First-principles data

Formula	Space group	Case	Theory	Remark	Result
C<sub>14</sub>H<sub>14</sub>Cl<sub>2</sub>N<sub>4</sub>O<sub>4</sub>	P2<sub>1</sub>/c	-	r²SCAN+rVV10	-	mean Bader charge (C) 0.49 e; mean Bader charge (H) 0.28 e; mean Bader charge (O) -1.24 e; mean Bader charge (N) -1.33 e; mean Bader charge (Cl) -0.26 e
ZrSi<sub>5</sub>N<sub>8</sub>	I-4	-	PET-OMAD-S (machine-learned potential)	without LO-TO splitting	highest zone-center phonon 953 cm-1
Y2Cl3	C2/m	-	r²SCAN+rVV10 and r²SCAN	-	electron Frohlich coupling 1.48; electron polaron binding 40 meV; electron polaron mass 1.9 m_e; mean longitudinal polar phonon 26 meV
Ca3RhPd2	Cmmm	-	r2SCAN meta-GGA	-	formation energy -0.54 eV/atom
2H-tungsten disulphide	P6<sub>3</sub>/mmc	N–vacancy defect pair (NS–VS)	HSE06 hybrid DFT	-	binding energy (positive if they attract) (Fermi level at the valence band's top) 0.77 eV; binding energy (positive if they attract) (Fermi level at mid-gap) 0.10 eV; binding energy (positive if they attract) (between neutral defects) 0.41 eV
YScInN<sub>3</sub>	C2	Cd atom occupying an In lattice site (CdIn) (site 1 of 2), on 1 of 6 sublattice sites	PET-OMat-S (machine-learned potential)	-	substitution energy 0.99 eV
Cr<sub>2</sub>Ni<sub>9</sub>Ir	P-1	-	r2SCAN meta-GGA	-	mean Bader charge (Cr) 0.81 e; mean Bader charge (Ni) -0.10 e; mean Bader charge (Ir) -0.72 e
InGaSe2	C2/m	sheet, 1 layer	HSE06+D3	-	cleavage energy 0.19 J/m2
body-centered cubic W(110) contact to orthorhombic As<sub>2</sub>O<sub>5</sub>(110)	-	-	r²SCAN+rVV10 with HSE06 band edges	this method failed a lab check: a barrier's change between two metals on one substrate	electron barrier 0.179 eV; hole barrier 3.61 eV
KNp<sub>6</sub>O<sub>18</sub>	P1	-	r²SCAN+U	-	mean Bader charge (K) 0.92 e; mean Bader charge (Np) 2.88 e; mean Bader charge (O) -1.01 e
ScNiIr<sub>2</sub>	P4/mmm	-	r2SCAN meta-GGA	-	nearest neighbours (Ni–Ir) 2.71 Å; nearest neighbours (Sc–Ir) 2.71 Å
K2CaHgBr6	R3	-	r²SCAN+rVV10	-	energy above hull 54 meV/atom; cohesive energy 2.99 eV/atom; density 4.02 g/cm³; formation energy with spin-orbit coupling -1.611 eV/atom